Simulation summary

CdBeSe₂ [I-42d]; r2SCAN meta-GGA; C11 97.0 GPa; C12 52.0 GPa; C13 50.8 GPa; C33 78.9 GPa; C44 39.5 GPa; C66 39.3 GPa
ZnInF5 [C2/c]; r2SCAN meta-GGA; C46 -4.5 GPa
MnRh₆Cu [P4/mmm]; r2SCAN meta-GGA; C11 325 GPa; C12 184 GPa; C13 183 GPa; C33 322 GPa; C44 142 GPa; C66 142 GPa
Pd₉In₂Sb [P4/mmm]; r2SCAN meta-GGA; C11 197 GPa; C12 149 GPa; C13 142 GPa; C33 197 GPa; C44 69.7 GPa; C66 70.1 GPa
Zr3TaMn8 [Cm]; r2SCAN meta-GGA; C46 -5.5 GPa
Y5AsSe4 [Immm]; r2SCAN meta-GGA; C11 137 GPa; C12 25.1 GPa; C13 87.9 GPa; C22 205 GPa; C23 24.2 GPa; C33 136 GPa
Sn4TeSeS2 [P2/m]; r2SCAN+rVV10; C46 22.5 GPa
LuAlB₄ [Pbam]; r2SCAN meta-GGA; C44 104 GPa; C55 104 GPa; C66 233 GPa
PtScF₆ [P-1]; r2SCAN meta-GGA; C11 49.9 GPa; C12 -2.4 GPa; C13 25.3 GPa; C22 40.6 GPa; C23 25.5 GPa; C33 68.1 GPa
C4H6N2O7SSr [P-1]; r2SCAN+rVV10; C11 62.9 GPa; C12 15.1 GPa; C13 15.0 GPa; C22 90.6 GPa; C23 13.1 GPa; C33 53.9 GPa
C18H36La2O18S6 [P-1]; r2SCAN+rVV10; C45 -2.1 GPa; C46 -1.0 GPa; C56 -1.0 GPa
C₄H₆O₂N₂ [P2₁/c]; r2SCAN+rVV10; C44 9.0 GPa; C55 23.4 GPa; C66 7.0 GPa; C15 7.4 GPa; C25 -0.4 GPa; C35 25.6 GPa